LaNiO6I (P312); r²SCAN; effective mass of electrons: 0.84 mₑ
BaCaHfO4 (barium calcium hafnium oxide) (#62); r²SCAN; effective mass of electrons: 0.59 mₑ
C13H20Cl2N2Ru (Cc); r2SCAN+rVV10; effective mass of electrons: 5.70 mₑ
MgPb2SeTe2 (Immm); r²SCAN; effective mass of electrons: 0.26 mₑ
TlHgInCl6 (thallium mercury indium chloride) (#149); TASK; effective mass of electrons: 1.54 mₑ
ZnHg4Se5 (zinc mercury selenide) (#82); HSE06 (remark: doubtful: the gap is so narrow that the bands may be inverted); effective mass of electrons: 0.02 mₑ
Co4B6O13 (I-43m); r2SCAN+U; effective mass of electrons: 6.80 mₑ
KAgSnF6 (P312); rSCAN; effective mass of electrons: 0.65 mₑ
Mg2Be4S3Se3 (#156); LDA (remark: doubtful); effective mass of electrons: 0.25 mₑ
PtC2O4 (#14); LDA (remark: doubtful); effective mass of electrons: 1.56 mₑ
SrAg2GeS3Se (#4); TPSS; effective mass of electrons: 0.23 mₑ
AgCuCdGeS4 (#82); PBEsol; effective mass of electrons: 0.07 mₑ
Rb4CdP2 (rubidium cadmium phosphide) (#166); r²SCAN; effective mass of electrons: 0.28 mₑ
Li2ErSbS4 (#10); r²SCAN; effective mass of electrons: 0.44 mₑ
Gd3YV4O16 (gadolinium yttrium vanadium oxide) (#21); r²SCAN; effective mass of electrons: 1.20 mₑ
NaLuSe2 (sodium lutetium selenide) (#166); r2SCAN+rVV10; effective mass of electrons: 0.48 mₑ
BaCaBi4O8 (barium calcium bismuth oxide) (#160); r²SCAN; effective mass of electrons: 0.73 mₑ
Lu2PuO6 (lutetium plutonium oxide) (#71); r²SCAN; effective mass of electrons: 11.00 mₑ
K3Cr4O12(PO4) (Cc); r²SCAN; effective mass of electrons: 21.00 mₑ
Hg2Mg2S3Se (#25); r²SCAN; effective mass of electrons: 0.16 mₑ
LuSiO (#166); PBEsol (remark: doubtful); effective mass of electrons: 0.73 mₑ
BaSrSbBr (#160); PBEsol; effective mass of electrons: 0.39 mₑ
C6H18Cl4P2Si (P21/c), at 2 GPa; PBEsol+D3 (remark: doubtful); effective mass of electrons: 1.89 mₑ
CaMg2Ti2O7 (Imm2); r²SCAN; effective mass of electrons: 2.30 mₑ
InV9S12 (indium vanadium sulfide) (#148); r²SCAN; effective mass of electrons: 6.30 mₑ
NaMn(CO3)2 (P-1); r2SCAN+U; effective mass of electrons: 17.00 mₑ
C6H28N6S6Si2 (#2); mBEEF; effective mass of electrons: 2.00 mₑ
Ca2Al2Se5 (calcium aluminum selenide) (#164); r2SCAN+rVV10; effective mass of electrons: 0.24 mₑ
LaScGeO5 (C2/c); rVV10; effective mass of electrons: 0.49 mₑ
Ba-Sr-Sn compound BaSrSn (#216); HSE06; effective mass of electrons: 0.84 mₑ
Ge2VO6 (#14); r2SCAN+U; effective mass of electrons: 4.40 mₑ
Cd6S5Te (#156); EV93; effective mass of electrons: 0.17 mₑ